DFT results

Ca3NiAl3Sn2 (P-62m); r²SCAN; real part of the dielectric function at 633 nm -1.8; optical dielectric constant (imaginary part, 633 nm) 26
rhombohedral ZnAlAsS (R3m); r²SCAN; highest polar LO phonon frequency 453 cm⁻¹
KZr2F8 (C2/m); r²SCAN; 44 component of the elastic stiffness tensor in Voigt notation 34.1 GPa; 55 component of the elastic stiffness tensor in Voigt notation 45.4 GPa; 66 component of the elastic stiffness tensor in Voigt notation 30.4 GPa; 15 component of the elastic stiffness tensor in Voigt notation -7.2 GPa; 25 component of the elastic stiffness tensor in Voigt notation -18.8 GPa; 35 component of the elastic stiffness tensor in Voigt notation -28.3 GPa
C13H12N2O2 (P-1), +0.8% biaxial strain in the (001) plane; LDA; hole conductivity effective mass (directional harmonic mean) 5.334 m_e
gallium(III) arsenide, diffusion of interstitial Mn, zinc-blende, doubly positive, unpaired electrons: 5; RPA+ on HSE06's orbitals; activation energy for 3D migration 0.77 eV
monoclinic Ag₂HgSnTe₃S (Cm), Sr substituting for Ag (Sr_Ag); HSE06; trap level Et − Ev (1+/0) 0.55 eV; trap depth Ec − Et (1+/0) 0.00 eV
Mg3Y3Au2Ga (P-62m), (10-10) surface, 6.6 Å film; MACE-MPA-0 (machine-learned potential); γ_surf 1.01 J/m2
α-Zn2V2O7 (C2/c), V on Zn's site; DD-RSH-CAM; trap level Et − Ev (3+/2+) 0.53 eV; trap depth Ec − Et (3+/2+) 5.28 eV; trap level Et − Ev (2+/1+) 2.32 eV; trap depth Ec − Et (2+/1+) 3.50 eV; trap level Et − Ev (1+/0) 3.33 eV; trap depth Ec − Et (1+/0) 2.48 eV
rhombohedral Sr₂O(CN₂) (R3̄m); r²SCAN; B0 75 GPa
monoclinic La₃Fe₂Al₃ intermetallic (C2/m); r²SCAN; average iron spin moment with its induced spin polarisation included 1.83 μ_B
tetragonal germanium monoselenide (I4/m); r²SCAN+rVV10; n-type DOS effective mass 1.8 m_e; effective density of states for electrons at T = 300 K 6.3e+19 cm^-3; energy separation to the next conduction band 0.41 eV; effective hole mass 0.25 m_e; hole DOS effective mass 2.5 m_e; VB effective density of states at 300 K 1e+20 cm^-3
Zr4CuO2 (Cmcm); r²SCAN; DOS at EF 0.45 per eV per atom
tetragonal LaPd₂Au intermetallic (P4/mmm); r²SCAN; interband contribution to ε2 at 3 eV 15; interband contribution to ε2 at 5 eV 8.8
hexagonal rubidium rhenium fluoride (Rb₃ReF₈) (P6₃mc); r²SCAN; convex hull distance ΔE_hull 0.0 meV atom⁻¹; energy of cohesion 4.20 eV/atom; ρ 4.78 g/cc; SOC-corrected formation energy -2.790 eV/atom
monoclinic CASN (P2₁); r²SCAN; convex hull distance ΔE_hull 0.0 meV atom⁻¹; energy of cohesion 5.64 eV/atom; ρ 3.25 g/cc; vs experiment: CaAlSiN3 (Cmc21): density 3.26 g/cm³ (Eu2+-activated phosphor)
Zr4Ga3Al (Pmm2); r²SCAN; real part of the dielectric function at 633 nm 1.9; optical dielectric constant (imaginary part, 633 nm) 12